According to BEEF-vdW, As5B2Ga4Sb (space group No. 156) has a unit cell volume (Z = 1) of 260.1 Å³ and a volume per atom of 21.67 Å³.
According to rev-vdW-DF2, MgO10 (space group No. 123) has a unit cell volume (Z = 1) of 117.7 Å³.
According to r2SCAN, C5Ta6 (space group No. 151) has a unit cell volume of 395.7 Å³ and a number of atoms in the cell of 33.
According to r²SCAN+rVV10, Cl2CuK (space group No. 166) has a unit cell volume (hexagonal axes, 12 atoms) of 406.1 Å³.
According to PW91, Ge2TaZr (space group No. 25) has a unit cell volume (4 atoms) of 73.14 Å³.
According to r2SCAN, InMg2Pd4Sn (space group No. 166) has a unit cell volume (hexagonal axes, Z = 3) of 399.6 Å³ and a volume per atom of 16.65 Å³.
According to PET-OMat-S (machine-learned potential), dibarium nitride (space group No. 166) has a unit cell volume (hexagonal axes, Z = 3) of 322.5 Å³.
According to r2SCAN, Al3As4In4P3 (space group No. 160) has a unit cell volume (hexagonal axes, 42 atoms) of 1044 Å³.